TmTb$_{3}$Li$_{4}$Se$_{8}$ in R$\bar{3}$m
functional: r2SCAN meta-GGA
hull distance: 1 meV per atom
volumetric mass density: 5.86 g/cm³

Ni$_{2}$Ba$_{2}$RbF$_{9}$ in R3m
functional: r2SCAN+U
hull distance: 3 meV per atom
volumetric mass density: 5.32 g/cm³

ZrSnO4 in Cmmm
functional: r2SCAN meta-GGA
hull distance: 41 meV per atom
E$_{coh}$: 6.15 eV per atom
volumetric mass density: 6.06 g/cm³
energy of formation including the spin-orbit interaction: -2.760 eV per atom

SrYAlS4 in P21/m
functional: r2SCAN meta-GGA
hull distance: 67 meV per atom
E$_{coh}$: 5.06 eV per atom
volumetric mass density: 3.33 g/cm³